Calculated properties

YBO2Te (Cmc21), (120) surface, ending in Te (out of YTe) over O, B, Y (out of YTe) and O, from the bulk band edges | HSE06 hybrid DFT | surface electron affinity: 3.50 eV
BaMg2Si2O7 (C2/c), at 300 K | r2SCAN meta-GGA | cubic forces at classical thermal displacements percent of harmonic: 14 | tunnelling percent of conductivity: 41
Tl3Mn2SnF9 (P-3m1) | HSE06 hybrid DFT | computed band gap: 3.26 eV
Sr2GaSi3 (Fmmm) | r2SCAN meta-GGA | states at the Fermi level: 0.44 per eV per atom
LaBi3Se6 (P2_1/m), antisite Se on the Bi sublattice (Se_Bi), site 2e at 0.97 0.25 0.69 | HSE06 hybrid DFT (remark: further charges may be stable) | transition level above valence band (+1/-1): 0.77 eV | transition level below conduction band (+1/-1): 0.81 eV
Ta3Se2 (I4/mmm) | rVV10 | density: 11.48 g/cm³ | mean distance to the nearest neighbour: 2.768 Å | lattice constant a: 3.423 Å | mean distance from the Ta site to its first shell of neighbours: 2.982 Å
UO2(IO3)2 (P2_1/c), (001) facet, outermost layer O, subsurface I, a half layer of O and O | r2SCAN meta-GGA | outer atoms move out from slab middle (O): 0.11 Å
C11H14Ag2I3NS2 (P-1) | r2SCAN+rVV10 | nearest neighbours (C–H): 1.08 Å | nearest neighbours (C–N): 1.34 Å | nearest neighbours (C–C): 1.39 Å | nearest neighbours (C–S): 1.71 Å | nearest neighbours (Ag–I): 2.81 Å
Ag4Au8Ga (Pmm2) | r2SCAN meta-GGA | colour CIELAB (L*): 93 | colour CIELAB (a*): -5 | colour CIELAB (b*): 23 | colour CIELAB (C*): 23
Ag2C2N2SeS (Pm) | SCAN0 | computed band gap: 3.94 eV
Y3Sc2Zn3 (Immm) | r2SCAN meta-GGA | mean Bader charge (Y): 1.40 e | mean Bader charge (Zn): -1.72 e
Fe5Ir (Cmmm), 193Ir Mössbauer effect | r2SCAN meta-GGA | isomer shift against Ir metal (Ir): 0.87 mm/s
Bi4GeTe6S (P-3m1), holes | r2SCAN + SOC (remark: The undoped crystal's own electrons and holes change the coefficient by 10 μV/K or more up to 10¹⁹ per cm³ at 300 K, up to 10²⁰ at 600 K and up to 10²⁰ at 900 K, and the second set's often at heavier doping and lower temperature too. Those values, of which some even have their sign reversed, hang on the gap, and on giving electrons and holes the same relaxation time. r2SCAN can close a real gap. HSE06 gives these bands a gap of 0.06 eV) | Seebeck coefficient at 600 K (doping 1e+20 per cm³): 153 μV/K | Seebeck coefficient at 600 K (doping 1e+21 per cm³): 46 μV/K
Y2Pt3Al4Si (P-4m2) | r2SCAN meta-GGA | field gradient Vzz (Y): 5.40 ×10²¹ V/m² | field gradient's asymmetry (Y): 0.39 | field gradient Vzz (Si): -4.20 ×10²¹ V/m² | field gradient's asymmetry (Si): 0.00
Cs2CuNbSe4 (Fddd) | r2SCAN+rVV10 and r2SCAN | electron Frohlich coupling: 4.36 | electron polaron binding: 60 meV | mean longitudinal polar phonon: 13 meV
Pm-3m YAg(111) on P-3m1 Ba5Nb4O15(0001) | r2SCAN+rVV10 (remark: this method failed a lab check: work of separation) | work of separation: 2.09 J/m²
diamond cubic Si (Fd-3m), substitutional S impurity complexed with a substitutional Se impurity (S_Si–Se_Si) | r2SCAN meta-GGA | transition level above valence band (+2/+1): 0.43 eV | transition level above valence band (+1/0): 0.67 eV
2H-TaS2, +3% biaxial strain in the (0001) plane | rev-vdW-DF2 | lowest optical phonon at the zone centre (negative if imaginary): 28.45 cm⁻¹
LaZr2Rh2 (I4/mmm) | r2SCAN meta-GGA | reflectance (450 nm): 49 % | reflectance (550 nm): 51 % | reflectance (633 nm): 53 % | reflectance (650 nm): 53 %
Cs2PO3F (Pnma) | r2SCAN meta-GGA | isochoric specific heat at 298 K: 0.368 J/(g K)
Li4Cu3Cr3Te2O16 (P1) | r2SCAN+U | electrons per atom (filled shells, Te 5p): 1.3 | band centre from the valence band top (filled shells, Te 5p): -6.59 eV | electrons per atom (filled shells, O 2p): 5.1 | band centre from the valence band top (filled shells, O 2p): -3.68 eV
BaAu4Sb4 (P42/n) | r2SCAN+rVV10 | field gradient Vzz (Ba): 8.30 ×10²¹ V/m² | field gradient's asymmetry (Ba): 0.00 | quadrupole coupling size (Ba): 47.3 MHz | highest NQR line (Ba): 23.7 MHz | field gradient Vzz (Sb): -30.0 ×10²¹ V/m² | field gradient's asymmetry (Sb): 0.59
LaY2Ir2PtZn3 (Amm2) | r2SCAN meta-GGA | interband ε2 (3 eV): 15 | interband ε2 (5 eV): 7.0
Sr3CdBr8 (C222) | r2SCAN+rVV10 | electron mass (along c): 0.55 m_e | electron mass (along a): 0.72 m_e | electron mass (along b): 0.91 m_e